Simulation summary

r2SCAN run on SrPtP (P21/c, no. 14), (10-1) slab finished: γ_surf = 0.72 J/m2
r2SCAN+rVV10 run on Ca3SiO (Pm-3m, no. 221), (100) slab finished: γ_surf = 1.17 J/m2
PBE run on CaSeO3 (Pnma, no. 62), (110) slab, 10.3 Å film finished: γ_surf = 0.41 J/m2
MEAM (force field) run on PtNi5 (C2/m, no. 12), (100) slab, 18.4 Å film finished: γ_surf = 1.50 J/m2